Calculated properties

Ge [Ia-3] by DFT (PBE) → volume of the unit cell 352.4 Å³, number of atoms in the cell 16
rhombohedral La8Sb5S3 [R-3m] by HSE06 hybrid DFT → volume of the unit cell (hexagonal axes) 1497 Å³, number of formula units Z 3
Pb3Gd2Zr3O12 [Im-3m] by r2SCAN meta-GGA → volume of the unit cell 1179 Å³, number of formula units Z 4, volume per atom 14.74 Å³
A15 Mo3Ir by DFT (PBE) → volume of the unit cell 124.2 Å³, number of formula units Z 2, volume per atom 15.52 Å³